Simulation summary

When LaAg₃Ga in Cm is calculated with DFT-r2SCAN, the E_above_hull is 78 meV per atom, the cohesive energy of the solid is 3.36 eV per atom, the DOS at EF is 0.42 per eV per atom, the γ_bare is 4.95 mJ/(mol K²) and the mass per unit volume is 8.19 g/cc.

When CuAgIrBr6 in R3 (-1.2% biaxial strain in the (0001) plane) is calculated with PBEsol+DMFT, the electronic specific heat coefficient is 27.576 mJ/(mol K²).

We ran PBEsol+DMFT on ZrWVN₂ in Cc and found that its electronic specific heat coefficient is 7.790 mJ/(mol K²).

We ran r²SCAN+rVV10 on BaTiTe₃ in C222₁ and found that its E_above_hull is 57 meV per atom, its cohesive energy of the solid is 4.22 eV per atom, its DOS at EF is 0.16 per eV per atom, its γ_bare is 1.95 mJ/(mol K²), its mass per unit volume is 5.93 g/cc and its E_form (SOC) is -1.283 eV per atom.

We ran DFT-r2SCAN on VFe5Ni6 in C2/m and found that its E_above_hull is 20 meV per atom, its cohesive energy of the solid is 4.77 eV per atom, its DOS at EF is 0.54 per eV per atom, its γ_bare is 15.4 mJ/(mol K²) and its mass per unit volume is 8.38 g/cc.

When Ti₃GaC in C2/m is calculated with DFT-r2SCAN, the E_above_hull is 78 meV per atom, the cohesive energy of the solid is 5.58 eV per atom, the DOS at EF is 0.67 per eV per atom, the γ_bare is 7.90 mJ/(mol K²) and the mass per unit volume is 5.27 g/cc.

We ran PBEsol+DMFT on Ta₃CrAl₂C₂ in P3m1 (under biaxial strain of +1% in the (0001) plane) and found that its electronic specific heat coefficient is 8.712 mJ/(mol K²).

We ran PBEsol+DMFT on TiWSe₂Te₂ in P6̄m2 and found that its electronic specific heat coefficient is 5.208 mJ/(mol K²).

We ran DFT-r2SCAN on Au₁₃Ga₂ in P1̄ and found that its E_above_hull is 34 meV per atom, its cohesive energy of the solid is 3.37 eV per atom, its DOS at EF is 0.29 per eV per atom, its γ_bare is 10.2 mJ/(mol K²), its mass per unit volume is 16.65 g/cc and its E_form (SOC) is -0.027 eV per atom.

When La₃SnAs in Pnma is calculated with r²SCAN+rVV10, the E_above_hull is 45 meV per atom, the cohesive energy of the solid is 4.99 eV per atom, the DOS at EF is 0.67 per eV per atom, the γ_bare is 7.95 mJ/(mol K²), the mass per unit volume is 6.34 g/cc and the E_form (SOC) is -1.148 eV per atom.

When A15 Nb₃Au is calculated with DFT-r2SCAN, the isotropically averaged linear thermal expansion coefficient (TEC) at 300 K is 7.782 ppm/K, the Gruneisen gamma at 300 K is 1.946, the isobaric heat capacity at 300 K is 100.80 J/(mol K) and the entropy S at T = 298.15 K is 152.80 J/(mol K).

We ran DFT-r2SCAN on BaNiCuGe in R3m and found that its E_above_hull is 110 meV per atom, its cohesive energy of the solid is 3.92 eV per atom, its DOS at EF is 0.42 per eV per atom, its γ_bare is 3.92 mJ/(mol K²) and its mass per unit volume is 6.45 g/cc.

When amorphous indium-germanium-selenium (20 at.% In, 49 at.% Ge and 31 at.% Se) is calculated with r²SCAN+rVV10 (remark: a learned potential made the glass), the phonon entropy at 300 K is 4.83 k_B per atom and the zero-point vibrational energy is 26.2 meV per atom.

We ran PBEsol+DMFT on MoPt2-type VPt2 in Immm and found that its electronic specific heat coefficient is 6.198 mJ/(mol K²).

We ran PET-OMAD-S (machine-learned potential) on Hf3ZrCN3 in Pmmm and found that its minimum optical phonon frequency ω_min at the Γ point (imaginary modes negative) is 119.8 cm-1, its isotropically averaged linear thermal expansion coefficient (TEC) at 300 K is 6.364 ppm/K, its Gruneisen gamma at 300 K is 1.724, its isobaric heat capacity at 300 K is 156.64 J/(mol K) and its entropy S at T = 298.15 K is 166.16 J/(mol K).

When CaYIr in C2/m is calculated with DFT-r2SCAN, the E_above_hull is 62 meV per atom, the cohesive energy of the solid is 5.00 eV per atom, the DOS at EF is 0.61 per eV per atom, the γ_bare is 4.35 mJ/(mol K²), the mass per unit volume is 6.68 g/cc and the E_form (SOC) is -0.532 eV per atom.

We ran DFT-r2SCAN on Sc2Zn3Ge3 in Pmmm and found that its E_above_hull is 79 meV per atom, its cohesive energy of the solid is 3.41 eV per atom, its DOS at EF is 0.33 per eV per atom, its γ_bare is 6.32 mJ/(mol K²) and its mass per unit volume is 6.28 g/cc.

We ran DFT-r2SCAN on Pd₅TlAs in P4/mmm and found that its heat capacity at constant volume (50 K) is 70.0 J/(mol K), its heat capacity at constant volume (100 K) is 129.5 J/(mol K), its heat capacity at constant volume (200 K) is 161.0 J/(mol K), its heat capacity at constant volume (298 K) is 168.0 J/(mol K), its heat capacity at constant volume (600 K) is 172.9 J/(mol K) and its heat capacity at constant volume (1000 K) is 174.3 J/(mol K).

We ran r²SCAN+rVV10, harmonic on CuAu-I ordered InGaAs₂ in P4̄m2 and found that its highest phonon frequency from r2SCAN with van der Waals corrections is 265 cm-1, its vibrational entropy at 298 K (dispersion-corrected r2SCAN) is 141.6 J/(mol K), its wavenumber of the largest-magnitude imaginary phonon at the r2SCAN level including dispersion interactions (negative by convention, 0 if none) is 0 cm-1, its r2SCAN rms vibrational amplitude of In per Cartesian direction at 0 K is 0.0407 Å, its r²SCAN average force constant of indium is 144 N/m and its square root of the one-axis MSD of indium atoms at 298 K from vdW-corrected r²SCAN is 0.1044 Å.

We ran r²SCAN+rVV10 on LaMnC in P4/nmm and found that its E_above_hull is 50 meV per atom, its cohesive energy of the solid is 5.32 eV per atom, its DOS at EF is 0.65 per eV per atom, its γ_bare is 4.59 mJ/(mol K²) and its mass per unit volume is 6.55 g/cc.

We ran DFT-r2SCAN on Ca2Ni16In in R3m and found that its E_above_hull is 40 meV per atom, its cohesive energy of the solid is 4.31 eV per atom, its DOS at EF is 1.07 per eV per atom, its γ_bare is 48.1 mJ/(mol K²) and its mass per unit volume is 7.77 g/cc.

When Ni₄Ge₃Si in P2₁/m is calculated with DFT-r2SCAN, the mass-specific heat capacity at 300 K is 0.392 J g⁻¹ K⁻¹ and the electronic heat capacity is 1.6 J/(mol K).

When W5MoN6 in P3m1 is calculated with PBEsol+DMFT, the electronic specific heat coefficient is 19.98 mJ/(mol K²).

We ran DFT-r2SCAN on TaNiRhGa in I4̄m2 and found that its E_above_hull is 67 meV per atom, its cohesive energy of the solid is 5.72 eV per atom, its DOS at EF is 0.12 per eV per atom, its γ_bare is 1.12 mJ/(mol K²), its mass per unit volume is 12.23 g/cc and its E_form (SOC) is -0.493 eV per atom.

We ran r²SCAN, harmonic on CsAuTe in Pmma and found that its high-to-low edge ratio of the lowest-lying vibrational band gap at the r2SCAN level (1 if no gap opens) is 1.42, its zero-point energy (r2SCAN) is 13.1 meV per atom and its phonon entropy at 298 K calculated with r2SCAN is 173.7 J/(mol K).

When Cs₂HfF₆ in P3̄m1 is calculated with DFT-r2SCAN, the vibrational entropy S_vib at T = 50 K is 59.4 J/(mol K), the vibrational entropy S_vib at T = 100 K is 136.8 J/(mol K), the vibrational entropy S_vib at T = 200 K is 246.6 J/(mol K), the vibrational entropy S_vib at T = 298 K is 323.1 J/(mol K), the vibrational entropy S_vib at T = 600 K is 469.8 J/(mol K) and the vibrational entropy S_vib at T = 1000 K is 582.3 J/(mol K).

When KCuS₂ in P4/mbm is calculated with harmonic phonons in HSE06 (as a correction to r²SCAN's), the lattice vibrational entropy at 298 K from HSE06 harmonic phonons is 133.6 J/(mol K), the harmonic vibrational specific heat Cv at T = 298 K calculated with HSE06 is 91.2 J/(mol K), the upper-to-lower edge frequency ratio of the lowest phonon band gap (HSE06, 1 if no gap) is 1.17, the HSE06 hybrid-functional frequency of the top Gamma-point mode excluding the LO shift is 393 cm-1, the largest imaginary phonon frequency (HSE06, given as negative, 0 if none) is 0 cm-1 and the minimum Γ-point optical mode frequency with the HSE06 hybrid functional (imaginary modes negative) is 29 cm-1.

We ran DFT-r2SCAN on ScTiCu₄ZnAl in P4/mmm and found that its E_above_hull is 2 meV per atom, its cohesive energy of the solid is 3.99 eV per atom, its DOS at EF is 0.42 per eV per atom, its γ_bare is 7.84 mJ/(mol K²) and its mass per unit volume is 6.60 g/cc.

We ran r²SCAN+rVV10 on Hg4TeS3 in Pmn21 and found that its E_above_hull is 46 meV per atom, its cohesive energy of the solid is 2.01 eV per atom, its DOS at EF is 0.004 per eV per atom, its γ_bare is 0.072 mJ/(mol K²), its mass per unit volume is 7.70 g/cc and its E_form (SOC) is -0.188 eV per atom.

When amorphous Ge43Se57 is calculated with r²SCAN+rVV10 (remark: a learned potential made the glass), the phonon entropy at 300 K is 4.83 k_B per atom and the zero-point vibrational energy is 26.7 meV per atom.

We ran r²SCAN, harmonic on FeIr in Pm3̄m and found that its high-to-low edge ratio of the lowest-lying vibrational band gap at the r2SCAN level (1 if no gap opens) is 1.33, its zero-point energy (r2SCAN) is 33.2 meV per atom and its phonon entropy at 298 K calculated with r2SCAN is 63.6 J/(mol K).

We ran a learned potential, quasi-harmonic to first order, at constant pressure, without any electrons' part, on a structure that the potential relaxed and DFT didn't on α-B₂O₃ and found that its constant-pressure heat capacity at 300 K from a machine-learning potential is 62.0 J/(mol K). Measurements on it find a heat capacity of 62.93 J/(mol K) (α (hexagonal), single crystal).